Calculated properties

As measured, TiO2 (phase not stated) has a cohesive energy of 1913 kJ/mol (atomisation enthalpy at 298 K). As measured, TiO2 (rutile, P42/mnm) has a density of 4.26 g/cm³ (specific gravity). With DFT-r2SCAN, we obtain for TiO2 (space group P3121) a mass per unit volume of 2.46 g/cm³, an energy relative to the most stable decomposition products of 135 meV per atom and an atomization energy per atom of 6.65 eV/atom.

With a learned potential, we obtain for amorphous La40Si35Al25 oxide a ρ_mass of 4.260 g/cm³, a number of atoms per unit volume of 69.370 atoms/nm³ and a ⟨CN_cation⟩ of 5.333.

With r2SCAN+rVV10, we obtain for Pb3SiTe4 (space group Pm-3m, no. 221) a mass per unit volume of 7.49 g/cm³, an energy relative to the most stable decomposition products of 171 meV per atom and an atomization energy per atom of 3.23 eV/atom.

With DFT-r2SCAN, we obtain for Zr2GeN4 (space group Imma) a mass per unit volume of 5.92 g/cm³, an energy relative to the most stable decomposition products of 92 meV per atom and an atomization energy per atom of 6.08 eV/atom.

Experiment gives Gd4O4Se3 (phase not stated) a density of 7.35 g/cm³ (directly measured density). Calculations on Gd4O4Se3 (space group Cm, no. 8) with DFT-r2SCAN yield a mass per unit volume of 7.48 g/cm³, an energy relative to the most stable decomposition products of -10 meV per atom and an atomization energy per atom of 6.23 eV/atom.

Calculations on amorphous Ge20Se71S9 with r2SCAN+rVV10 (remark: a learned potential made the glass) yield a mass density ρm of 4.004 g/cm³, a tensile modulus of 12.555 GPa, a mean coordination number (MCN) of 2.400, a mean bond length ⟨d⟩ of 2.351 Å and a formation energy of -0.104 eV/atom.

Calculations on Mg3InN3 (space group P2/m, no. 10) with DFT-r2SCAN yield a mass per unit volume of 4.04 g/cm³, an energy relative to the most stable decomposition products of 55 meV per atom and an atomization energy per atom of 3.76 eV/atom.

With DFT-PBEsol, we obtain for Lu2Zn2Al4SiGe (space group Amm2, no. 38) a mass per unit volume of 6.536 g/cm³, an average nearest-neighbour interatomic distance of 2.534 Å, a unit-cell edge length a of 5.666 Å, a unit cell dimension b of 5.673 Å, a cell parameter along the c axis of 10.90 Å and a mean Lu-site bond distance (CN = 16) of 3.224 Å.

With r2SCAN+rVV10, we obtain for GdAg7CdSn3Te4Se8 (space group P1, no. 1) a mass per unit volume of 6.11 g/cm³, an energy relative to the most stable decomposition products of 106 meV per atom and an atomization energy per atom of 3.29 eV/atom.

With DFT-r2SCAN, we obtain for Ni2HfSb (space group P63/mmc) a mass per unit volume of 11.15 g/cm³, an energy relative to the most stable decomposition products of 50 meV per atom, an atomization energy per atom of 5.09 eV/atom and a density of states at the Fermi level of 0.66 per eV per atom.

With DFT-r2SCAN, we obtain for Fe41Co28B19P12 metallic glass (remark: a learned potential made the glass) a mass density ρm of 7.310 g/cm³ and a formation energy of -0.093 eV/atom.

With DFT-r2SCAN, we obtain for MgHg4Se5 (space group I-4m2) a mass per unit volume of 7.027 g/cm³, an average nearest-neighbour interatomic distance of 2.647 Å, a unit-cell edge length a of 4.352 Å, a cell parameter along the c axis of 30.48 Å and a mean Se-site bond distance (CN = 4) of 2.657 Å.

With r2SCANh, we obtain for Mn11RhSe12 (space group C2/m, no. 12) a mass per unit volume of 5.78 g/cm³ and an energy relative to the most stable decomposition products of 45 meV per atom.

Calculations on amorphous Mo55B17Ta17Co11 with DFT-r2SCAN (remark: a learned potential made the glass) yield a dens. of 10.8 g/cm³.

With DFT-r2SCAN, we obtain for La2Co5B4 (space group Fmmm, no. 69) a mass per unit volume of 7.73 g/cm³.

With r2SCAN+rVV10, we obtain for a-Si0.61Al0.39O1.38N0.28 (remark: a learned potential made the glass) a dens. of 2.63 g/cm³.

With r2SCAN+rVV10, we obtain for MgBeF4 (space group P3121, no. 152) a mass per unit volume of 2.46 g/cm³, an energy relative to the most stable decomposition products of 116 meV per atom and an atomization energy per atom of 5.12 eV/atom.

Calculations on amorphous Si72Y28 oxynitride with 10% N with r2SCAN+rVV10 (remark: a learned potential made the glass) yield a mass density ρm of 3.340 g/cm³, a tensile modulus of 91.609 GPa, a ⟨CN_cation⟩ of 4.698, a mean bond length ⟨d⟩ of 1.913 Å and a formation energy of -2.996 eV/atom.

With DFT-r2SCAN, we obtain for Sr6Ni3O10 (space group Immm, no. 71) a mass per unit volume of 5.46 g/cm³, an atomization energy per atom of 5.15 eV/atom and a density of states at the Fermi level of 0.102 per eV per atom.

Calculations on Al4BCP (space group Imma, no. 74) with DFT-r2SCAN yield a mass per unit volume of 2.71 g/cm³, an energy relative to the most stable decomposition products of 115 meV per atom and an atomization energy per atom of 4.75 eV/atom.

With r2SCAN+U, we obtain for Ag2Ni2AsO6 (space group C2/m, no. 12) a mass per unit volume of 6.30 g/cm³.

With DFT-r2SCAN, we obtain for Zr7ReO16 (space group P1) a mass per unit volume of 6.52 g/cm³, an energy relative to the most stable decomposition products of 77 meV per atom and an atomization energy per atom of 7.27 eV/atom.

With r2SCAN+rVV10, we obtain for AgCuCdSiTe4 (space group I-4, no. 82) a mass per unit volume of 5.84 g/cm³, an energy relative to the most stable decomposition products of 12 meV per atom and an atomization energy per atom of 3.11 eV/atom.

Calculations on BaCaLa2O2F6 (space group P4mm, no. 99) with DFT-r2SCAN yield a mass per unit volume of 5.10 g/cm³, an energy relative to the most stable decomposition products of 30 meV per atom and an atomization energy per atom of 6.07 eV/atom.